DFT results

Compound & Symmetry & Case & Method & Result \\
\hline
A15 Mo$_{3}$Sn & Pm-3n & -1.6% biaxial strain in the (110) plane & r²SCAN & density of states within about 0.2 eV of the Fermi level 0.557 states/eV per atom; energy relative to the unstrained cell 10.89 meV/atom; mean in-plane stress, positive in tension -6.720 GPa \\
MoSiTa & P-62m & - & OFR2 & density of states within about 0.2 eV of the Fermi level 0.344 states/eV per atom \\